First-principles data

tetragonal AlTa8IO25 (I-4)
functional: HSE06
calculated least direct gap: 2.37 eV
density: 7.13 g/cm³
energy above competing phases: 74 meV/atom

chalcopyrite MgSnP2, point defect V_Sn
functional: HSE06
remark: further charges may be stable
transition level above valence band (+2/+1): 0.58 eV
transition level below conduction band (+2/+1): 1.52 eV
transition level above valence band (+1/0): 0.62 eV
transition level below conduction band (+1/0): 1.47 eV

HoAl3 (Pm-3m), electrons
functional: r2SCAN+SOC
remark: The undoped crystal's own electrons and holes change the coefficient by 10 μV/K or more up to 10²¹ per cm³ at 300 K, up to 10²¹ at 600 K and up to 10²¹ at 900 K, and the second set's often at heavier doping and lower temperature too. Those values hang on the overlap, and on giving electrons and holes the same relaxation time. r2SCAN can close a real gap. In the DFT code and without spin-orbit coupling, HSE06 gives these bands no gap
Seebeck coefficient at 900 K (doping 1e+18 per cm³): -1 μV/K
Seebeck coefficient at 900 K (doping 1e+19 per cm³): -1 μV/K
Seebeck coefficient at 900 K (doping 1e+20 per cm³): -1 μV/K
Seebeck coefficient at 900 K (doping 1e+21 per cm³): -1 μV/K

orthorhombic Sn4S3Se (Amm2)
functional: r2SCAN+rVV10
lattice constant a: 8.226 Å
lattice constant b: 4.115 Å
lattice constant c: 11.63 Å
density: 5.481 g/cm³
mean distance to the nearest neighbour: 2.607 Å
shortest distance from Se to its first shell of neighbours: 2.701 Å

trigonal TiTaSbO6 (P-31c)
functional: HSE06
calculated band gap: 1.89 eV

orthorhombic RuRhInSn (Pmmm)
functional: r2SCAN
field gradient Vzz (Ru): -2.61 ×10²¹ V/m²
field gradient's asymmetry (Ru): 0.82
quadrupole coupling size (Ru): 29.0 MHz
highest NQR line (Ru): 7.90 MHz
field gradient Vzz (Rh): 1.55 ×10²¹ V/m²
field gradient's asymmetry (Rh): 0.58

orthorhombic HgGeSe (Pmn21), (100) face, film thickness 7.8 Å
functional: PBEsol+D3(BJ)
remark: doubtful: it includes the strain energy of another functional's geometry
surface energy: 0.52 J/m2

orthorhombic CsNiO2 (Cmce), temperature: 300
functional: Boltzmann equation in PET-OMat, on a structure that the potential relaxed and DFT didn't
share of the lattice thermal conductivity that is tunnelling between modes at 300 K by the Boltzmann equation in a learned potential: 18.65 %
share of the heat-carrying phonons' scattering that is by four-phonon collisions at 300 K by the Boltzmann equation in a learned potential: 18.1 %
free path beyond which half of the heat is carried at 300 K by the Boltzmann equation in a learned potential: 6.4 nm
lattice thermal conductivity along a at 300 K by the Boltzmann equation in a learned potential: 1.71 W/(m K)
lattice thermal conductivity along b at 300 K by the Boltzmann equation in a learned potential: 0.63 W/(m K)
lattice thermal conductivity along c at 300 K by the Boltzmann equation in a learned potential: 1.28 W/(m K)